Calculated properties

1. Pt$_2$SrBa in P$\bar{6}$m2: r2SCAN+rVV10 magnetic moment 0.00 μB/formula unit
2. Pt$_5$IrGe$_3$ in I$\bar{4}$m2: r2SCAN magnetic moment 0.00 μB/formula unit
3. Mn$_6$Ge$_2$P in P$\bar{6}$2m: r2SCAN magnetic moment 17.80 μB/formula unit
4. szomolnokite (FeSO$_4$·H$_2$O) in C2/c: r2SCAN+U magnetic moment 0.00 μB/formula unit
5. LuOsBeSi2 in I-4m2: PBE magnetic moment 0.00 μB/formula unit
6. NiCo$_3$Rh$_2$ in C2/m: r2SCAN (remark: another spin order may be lower) magnetic moment 8.28 μB/formula unit
7. IrCo$_7$Ti$_8$ in I4/mmm: HSE12 (remark: another spin order may be lower) magnetic moment 7.32 μB/formula unit
8. Hf$_{25}$Te$_{52}$ in P$\bar{3}$: rev-vdW-DF2 magnetic moment 0.00 μB/formula unit
9. Fe$_3$O$_4$ in Imma: PBE+U magnetic moment 4.00 μB/formula unit
10. BiTeCl in P6$_3$mc: r2SCAN+D4 magnetic moment 0.00 μB/formula unit
11. Co$_2$O$_5$P in C2/c: r2SCAN+rVV10 magnetic moment 0.00 μB/formula unit
12. RbKMnCl5 in P4/nmm: r2SCAN+U magnetic moment 0.00 μB/formula unit
13. A15 V3Ga in Pm-3n: MS2 (remark: in its own antiferromagnetic order) magnetic moment 0.00 μB/formula unit
14. PuLiKCl$_6$ in P$\bar{3}$1c: r2SCAN+rVV10 magnetic moment 0.00 μB/formula unit
15. MoW$_2$Cl$_6$ in Cmce: r2SCAN+rVV10 magnetic moment 0.00 μB/formula unit
16. AgAu6Sc7O14 in R-3: r2SCAN magnetic moment 0.00 μB/formula unit
17. CrRaS$_2$ in P4/nmm: r2SCAN+rVV10 magnetic moment 0.00 μB/formula unit
18. GeAsSe in P222$_1$: r2SCAN+rVV10 magnetic moment 0.00 μB/formula unit
19. FeRh15Ir4 in P4/mmm: r2SCAN magnetic moment 0.00 μB/formula unit
20. CrCo$_2$S$_4$ in P$\bar{4}$2m: HSE06 (remark: doubtful; another spin order may be lower) magnetic moment 4.00 μB/formula unit
21. AgCo4InSe8 in F-43m: r2SCAN magnetic moment 0.00 μB/formula unit
22. CoV$_2$B$_5$ in Cmcm: PBE magnetic moment 0.00 μB/formula unit
23. Cd$_9$Te$_7$Se$_2$ in Cmc2$_1$: r2SCAN+rVV10 magnetic moment 0.00 μB/formula unit
24. V2Mn2FeAl in Cmcm: PBEsol (remark: another spin order may be lower) magnetic moment 2.52 μB/formula unit